Computed values

Al3PSb2 in I-4m2, tetragonal by PET-OMAD-S (machine-learned potential) => lowest ω_opt(Γ) (< 0 if imaginary) 60.60 cm^-1, average linear CTE at 300 K 4.151 ×10⁻⁶ K⁻¹, Grüneisen parameter at 300 K 0.523, Cp(300 K) 133.68 J/(mol K), S(298.15 K) 177.72 J/(mol K)
PbSb2O6 in P-31m by PET-OMAD-S (machine-learned potential) => lowest ω_opt(Γ) (< 0 if imaginary) 73.45 cm^-1, average linear CTE at 300 K 6.891 ×10⁻⁶ K⁻¹, Grüneisen parameter at 300 K 0.816, Cp(300 K) 174.96 J/(mol K), S(298.15 K) 204.30 J/(mol K)
AlAg2Li in Fm-3m, cubic by PET-OMAD-S (machine-learned potential) => lowest ω_opt(Γ) (< 0 if imaginary) 103.5 cm^-1, average linear CTE at 300 K 20.82 ×10⁻⁶ K⁻¹, Grüneisen parameter at 300 K 1.995, Cp(300 K) 94.40 J/(mol K), S(298.15 K) 133.32 J/(mol K)
C15 Laves phase Pd2Ba in Fd-3m, cubic by PET-OMAD-S (machine-learned potential) => lowest ω_opt(Γ) (< 0 if imaginary) 83.44 cm^-1, average linear CTE at 300 K 14.35 ×10⁻⁶ K⁻¹, Grüneisen parameter at 300 K 1.784, Cp(300 K) 74.85 J/(mol K), S(298.15 K) 132.48 J/(mol K)
Cu2CaSi2 in I4/mmm, tetragonal by PET-OMAD-S (machine-learned potential) => lowest ω_opt(Γ) (< 0 if imaginary) 120.6 cm^-1, average linear CTE at 300 K 14.09 ×10⁻⁶ K⁻¹, Grüneisen parameter at 300 K 1.698, Cp(300 K) 115.05 J/(mol K), S(298.15 K) 139.75 J/(mol K)
CaZn2P2 in P-3m1 by GGA-PBEsol => lowest ω_opt(Γ) (< 0 if imaginary) 92.59 cm^-1, average linear CTE at 300 K 12.81 ×10⁻⁶ K⁻¹, α⊥c(300 K) 10.77 ×10⁻⁶ K⁻¹, linear thermal expansion coefficient parallel to the c axis at 300 K 16.89 ×10⁻⁶ K⁻¹, Grüneisen parameter at 300 K 1.394, Cp(300 K) 116.25 J/(mol K)
hexagonal zinc sulfide (ZnS), pressurized to 5 GPa by GGA-PBEsol => lowest ω_opt(Γ) (< 0 if imaginary) 63.20 cm^-1, average linear CTE at 300 K 3.714 ×10⁻⁶ K⁻¹, α⊥c(300 K) 3.944 ×10⁻⁶ K⁻¹, linear thermal expansion coefficient parallel to the c axis at 300 K 3.253 ×10⁻⁶ K⁻¹, Grüneisen parameter at 300 K 0.552, Cp(300 K) 44.32 J/(mol K) [measured: ZnS (phase not stated) at ambient pressure: heat capacity 46.02 J/(mol K) (298 K); ZnS (wurtzite 2H, P63mc) at ambient pressure: linear thermal expansion coefficient 6.2 10⁻⁶/K (298 K, average coefficient); ZnS (zincblende, F-43m) at ambient pressure: Grüneisen parameter -0.14 (low-temperature limit, from thermal expansion)]
AlRuTi2 in P4/mmm, tetragonal by PET-OMAD-S (machine-learned potential) => lowest ω_opt(Γ) (< 0 if imaginary) 171.0 cm^-1, average linear CTE at 300 K 11.57 ×10⁻⁶ K⁻¹, Grüneisen parameter at 300 K 2.020, Cp(300 K) 92.56 J/(mol K), S(298.15 K) 111.56 J/(mol K)